DFT results

monoclinic hafnium titanium nitride (Hf₂TiN₃) (space group P2/m) by PET-OMAD-S (machine-learned potential) → cell volume (12 atoms) 128.8 Å³